First-principles data

[r2SCAN] monoclinic NaPr₂RuO₆ in P2₁/c (remark: 4f levels left out): theoretical direct band gap = 1.56 eV
[HSE06] trigonal TlZnCrF₆ in P312: theoretical direct band gap = 5.36 eV, theoretical E_gap with SO coupling = 5.12 eV
[HSE06] orthorhombic Pb₃ZrTi₂O₉ in Pmm2: theoretical direct band gap = 3.62 eV, theoretical E_gap with SO coupling = 3.24 eV, theoretical SOC-corrected minimum direct gap = 3.59 eV
[HSE06] monoclinic Ba₂GdCl₇ in P2₁/c: theoretical direct band gap = 6.03 eV
[HSE06] orthorhombic NaLuSiO₄ in Pnma: theoretical direct band gap = 6.20 eV, theoretical E_gap with SO coupling = 6.04 eV
[HSE06] rhombohedral CoMn₄O₈ in R3̄m: theoretical direct band gap = 2.21 eV
[r2SCAN+rVV10] monoclinic CsAsCl₄ in P2₁: theoretical direct band gap = 3.05 eV
[HSE06] monoclinic Zn₂MoO₄(TeO₃) in P2₁: theoretical direct band gap = 4.80 eV, theoretical E_gap with SO coupling = 4.80 eV, theoretical SOC-corrected minimum direct gap = 4.80 eV